BaFeC (space group P4/nmm)
functional: r²SCAN+rVV10
electrons per atom (filled shells, Ba 5p): 6.0
band centre from the Fermi level (filled shells, Ba 5p): -14.28 eV
electrons per atom (filled shells, Fe 3d): 6.8
band centre from the Fermi level (filled shells, Fe 3d): -2.68 eV
electrons per atom (filled shells, C 2p): 3.6
band centre from the Fermi level (filled shells, C 2p): -4.12 eV

Nd₃CuSiS₇ (space group P6₃)
functional: r²SCAN
electrons per atom (filled shells, Nd 5d): 1.8
electrons per atom (filled shells, Cu 3d): 9.7
band centre from the valence band top (filled shells, Cu 3d): -1.62 eV
electrons per atom (filled shells, Si 3p): 2.2
electrons per atom (filled shells, S 3p): 4.7
band centre from the valence band top (filled shells, S 3p): -2.61 eV